Simulation summary

triclinic Be6Nb2VN9 (P1); r2SCAN meta-GGA; unit-cell volume 170.5 Å³; number of formula units Z 1
hexagonal Pd2CuSn (P-6m2); LAK; unit-cell volume 78.16 Å³; number of formula units Z 1
monoclinic Co2PdNi4 (C2/m); DFT (PBE); unit-cell volume (Z = 2) 163.3 Å³
CoNiCu3Al5 (Cm); r2SCAN meta-GGA; unit-cell volume 262.4 Å³; number of atoms in the cell 20; volume per atom 13.12 Å³
rhombohedral YbGePI (R3m); rev-vdW-DF2; unit-cell volume (hexagonal axes, Z = 3) 319.3 Å³
orthorhombic Mg3Zn2S2Te3 (Imm2); BEEF-vdW; unit-cell volume 564.0 Å³; number of formula units Z 2; volume per atom 28.20 Å³
tetragonal SrHfO3 (I4/mcm); PET-MAD-S 1.6 (machine-learned potential); unit-cell volume 273.1 Å³; number of formula units Z 4; volume per atom 13.65 Å³
tetragonal Mg2HfFeRh4 (P4/mmm); r2SCAN meta-GGA; unit-cell volume (Z = 1) 118.7 Å³
tetragonal KRh2P2 (I4/mmm); r2SCAN+SOC; unit-cell volume 199.9 Å³; number of formula units Z 2
trigonal Li9Ir4Ga5 (P-3m1); r2SCAN meta-GGA; unit-cell volume 241.0 Å³; number of formula units Z 1; volume per atom 13.39 Å³
tetragonal Pt2RhCo4Ni (P4/mmm); rVV10; unit-cell volume 104.1 Å³; number of atoms in the cell 8; volume per atom 13.01 Å³
KPd3Pb5 (P6/mmm); r2SCAN meta-GGA; unit-cell volume 239.4 Å³; number of atoms in the cell 9
triclinic Ta48MnSi15 (P1); r2SCAN meta-GGA; unit-cell volume 1078 Å³; number of formula units Z 1; volume per atom 16.84 Å³
monoclinic Cd2SnGeP3As (Cm); MACE-MPA-0 (machine-learned potential); unit-cell volume 407.1 Å³; number of formula units Z 2; volume per atom 25.45 Å³
hexagonal Ho14Si3As13 (P-6m2); r2SCAN meta-GGA; unit-cell volume 1405 Å³; number of formula units Z 2
hexagonal Sc3CoAl3Si2 (P-62m); TM; unit-cell volume (9 atoms) 145.4 Å³
trigonal MnFeNi (P3m1); DFT (PBEsol); unit-cell volume (Z = 1) 30.52 Å³
triclinic AgSnF6 (P-1); HSE06 hybrid DFT; unit-cell volume (8 atoms) 135.5 Å³
MgZr3 (Pm-3m); r2SCAN meta-GGA; unit-cell volume 89.88 Å³; number of formula units Z 1
CuNiV2O7 (Cc); MACE-MPA-0 (machine-learned potential); unit-cell volume (44 atoms) 611.1 Å³; volume per atom 13.89 Å³
orthorhombic MoAl6 (Cmcm); r2SCAN meta-GGA; unit-cell volume (Z = 4) 465.1 Å³; volume per atom 16.61 Å³
orthorhombic Zr2VC3 (Immm); DFT (PBEsol); unit-cell volume (Z = 2) 136.9 Å³; volume per atom 11.41 Å³
Lu2CuO4 (I4/mmm); HSE06 hybrid DFT; unit-cell volume 165.3 Å³; number of atoms in the cell 14
rhombohedral Y3InN4 (R-3m); DFT-LDA; unit-cell volume (hexagonal axes) 324.7 Å³; number of atoms in the cell 24; volume per atom 13.53 Å³
orthorhombic SrGeSe2 (Pmc21); r2SCAN+rVV10; unit-cell volume 206.5 Å³; number of atoms in the cell 8; volume per atom 25.81 Å³
orthorhombic CaAcRhZn (Amm2); r2SCAN meta-GGA; unit-cell volume 208.6 Å³; number of formula units Z 2
tetragonal Ni4BGe (P4/mmm); DFT-LDA; unit-cell volume 65.02 Å³; number of formula units Z 1
hexagonal Ca3La3Lu3Ir (P63/mmc); r2SCAN meta-GGA; unit-cell volume (Z = 2) 692.6 Å³
tetragonal Ti4Pd20AgAu11In4 (P4/mmm); r2SCAN meta-GGA; unit-cell volume (40 atoms) 642.0 Å³
monoclinic SnGeSb2Te5 (Cm); DFT (PBEsol); unit-cell volume (Z = 2) 559.2 Å³; volume per atom 31.06 Å³
monoclinic Fe2As2O7 (C2/m); PET-OMat-S (machine-learned potential) (remark: doubtful: it relaxed to a cell whose proportions differ from the given one's by over 8%); unit-cell volume 281.8 Å³; number of formula units Z 2
tetragonal CoNiGeSi (P4mm); DFT (PBEsol); unit-cell volume (Z = 1) 47.36 Å³